Task: estimate the r²SCAN+rVV10 result for IrSbTe4 (No. 7).
Answer: net magnetic moment per f.u. 0.00 Bohr magnetons

Q: What does DFT-PBEsol give for Be3Mn (No. 221)?
A: The net magnetic moment per f.u. is 0.90 Bohr magnetons.

Q: What does DFT (r2SCAN) give for Co3GeSi5 (No. 164)?
A: The net magnetic moment per f.u. is 0.00 Bohr magnetons.

Task: estimate the r²SCAN+U result for In2AlMoO6 (No. 146).
Answer: net magnetic moment per f.u. 0.00 Bohr magnetons

Q: What does DFT (r2SCAN) give for NiPdH2 (No. 166)?
A: The net magnetic moment per f.u. is 0.00 Bohr magnetons.

Task: estimate the DFT (r2SCAN) result for Ni2In2O7 (No. 2).
Answer: net magnetic moment per f.u. 0.00 Bohr magnetons

Task: estimate the r²SCAN+rVV10 result for CaMg8Hg22RuSe32 (No. 111) (remark: the magnetic order is undecided).
Answer: net magnetic moment per f.u. 0.00 Bohr magnetons

Q: What does DFT-PBE give for Ti2Nb3C2N3 (No. 38)?
A: The net magnetic moment per f.u. is 0.30 Bohr magnetons.

Task: estimate the PBE+U result for TiFeRuO5 (P-1) (remark: another spin order may be lower).
Answer: net magnetic moment per f.u. 2.0 Bohr magnetons

Task: estimate the HSEsol result for RhSbSe (P213).
Answer: net magnetic moment per f.u. 0.00 Bohr magnetons

Q: What does PBEsol+SOC give for UPt2Ge2 (No. 129) (remark: other calculations of this phase find no net moment)?
A: The net magnetic moment per f.u. is 1.69 Bohr magnetons.

Task: estimate the SOGGA result for Mn6AlGa (P4/mmm) (remark: other calculations of this phase find no net moment).
Answer: net magnetic moment per f.u. 6.02 Bohr magnetons

Task: estimate the DFT-PBEsol result for Ca2AsVO6 (No. 87) (remark: doubtful: the run may have ended in a false, metastable or unconverged electronic or spin state; another spin order may be lower).
Answer: net magnetic moment per f.u. 1.89 Bohr magnetons

Q: What does DFT-PBE give for Sc9V4Fe (P63/mmc)?
A: The net magnetic moment per f.u. is 0.18 Bohr magnetons.

Task: estimate the DFT (r2SCAN) result for Na2CaHg (No. 99).
Answer: net magnetic moment per f.u. 0.00 Bohr magnetons

Q: What does DFT (r2SCAN) give for VCu2Au (No. 129) (remark: the magnetic order is undecided)?
A: The net magnetic moment per f.u. is 0.00 Bohr magnetons.

Q: What does DFT (r2SCAN) give for LiEuF3 (No. 62)?
A: The net magnetic moment per f.u. is 7.0 Bohr magnetons.

Q: What does r²SCAN+rVV10 give for SrCaBe3O5 (P3)?
A: The net magnetic moment per f.u. is 0.00 Bohr magnetons.

Q: What does rSCAN give for ReSnS2Te2 (No. 187) (remark: another spin order may be lower)?
A: The net magnetic moment per f.u. is 0.63 Bohr magnetons.

Task: estimate the r²SCAN+D3(BJ) result for HfVS2Se2 (No. 8) (remark: another spin order may be lower).
Answer: net magnetic moment per f.u. 1.08 Bohr magnetons

Q: What does DFT-PBEsol give for Ti5Mn4Al (No. 123) (remark: the magnetic order is undecided)?
A: The net magnetic moment per f.u. is 1.17 Bohr magnetons.

Task: estimate the DFT (r2SCAN) result for tin niobate (No. 146).
Answer: net magnetic moment per f.u. 0.00 Bohr magnetons

Task: estimate the hybrid DFT (HSE06) result for Zr2VNi4Si4 (Imm2) (remark: another spin order may be lower).
Answer: net magnetic moment per f.u. 1.13 Bohr magnetons

Q: What does r²SCAN+SOC give for HfFeIr2 (P4/mmm) (remark: another spin order may be lower)?
A: The net magnetic moment per f.u. is 2.69 Bohr magnetons.

Task: estimate the DFT (r2SCAN) result for YbPS4 (No. 142).
Answer: net magnetic moment per f.u. 0.00 Bohr magnetons

Q: What does r²SCAN+rVV10 give for LiUSnS4 (No. 74)?
A: The net magnetic moment per f.u. is 1.7 Bohr magnetons.

Task: estimate the DFT (r2SCAN) result for Ce2CrN3 (No. 71).
Answer: net magnetic moment per f.u. 0.00 Bohr magnetons

Task: estimate the r²SCAN+rVV10 result for SrGa2Cl8 (No. 82).
Answer: net magnetic moment per f.u. 0.00 Bohr magnetons

Task: estimate the DFT (r2SCAN) result for MnRhPdGa (I-4m2).
Answer: net magnetic moment per f.u. 0.00 Bohr magnetons

Task: estimate the DFT (r2SCAN) result for Cr4ZnSiB4 (Cmmm).
Answer: net magnetic moment per f.u. 2.10 Bohr magnetons

Q: What does r²SCAN+rVV10 give for SnIr2O6 (No. 162) (remark: the magnetic order is undecided)?
A: The net magnetic moment per f.u. is 2.00 Bohr magnetons.

Q: What does r²SCAN+rVV10 give for TiNbIn (No. 107)?
A: The net magnetic moment per f.u. is 0.00 Bohr magnetons.